Simulation summary

Q: What does MACE-MPA-0 (machine-learned potential) give for Ag3AsO3 (R3c, No. 161)?
A: The cell volume V (hexagonal axes, Z = 6) is 617.4 Å³.

Task: estimate the r2SCAN+D4 result for RaHg2Po3 (Cmcm, No. 63).
Answer: cell volume V 868.8 Å³ and number of formula units Z 4

Task: estimate the DFT-PBEsol result for intermetallic BaSc2Y (P4/mmm, No. 123).
Answer: cell volume V (4 atoms) 126.6 Å³ and volume per atom 31.65 Å³

Task: estimate the PET-OMat-S (machine-learned potential) result for intermetallic ZnPt2In3 (R3m, No. 160).
Answer: cell volume V (hexagonal axes) 387.9 Å³ and number of atoms in the cell 18

Q: What does r2SCAN+U give for Cr(BF4)F2 (P2_1/m, No. 11)?
A: The cell volume V (Z = 2) is 216.0 Å³.

Task: estimate the DFT (r2SCAN) result for cesium niobium tungsten oxide (CsNbWO6) (Imma, No. 74).
Answer: cell volume V 562.3 Å³, number of atoms in the cell 36 and volume per atom 15.62 Å³

Task: estimate the DFT (r2SCAN) result for manganese boride (Mn3B) (Cmcm, No. 63).
Answer: cell volume V 172.2 Å³ and number of atoms in the cell 16

Task: estimate the DFT (r2SCAN) result for titanium tungsten carbide (TiWC2) (Pmm2, No. 25).
Answer: cell volume V 42.63 Å³ and number of atoms in the cell 4

Task: estimate the PET-OMat-S (machine-learned potential) result for intermetallic BaSrNi6 (R-3m, No. 166).
Answer: cell volume V (hexagonal axes, 24 atoms) 454.0 Å³ and volume per atom 18.92 Å³

Q: What does PBEsol+D3(BJ) give for rutile PbO2?
A: The cell volume V (Z = 2) is 83.03 Å³ and the volume per atom is 13.84 Å³.

Q: What does r2SCAN+D3(BJ)-ATM give for cesium rubidium oxide (CsRbO2) (C222_1, No. 20)?
A: The cell volume V is 382.1 Å³ and the number of formula units Z is 4.

Q: What does DFT (r2SCAN) give for SrCdBi2 (I4/mmm)?
A: The cell volume V is 508.8 Å³ and the number of atoms in the cell is 16.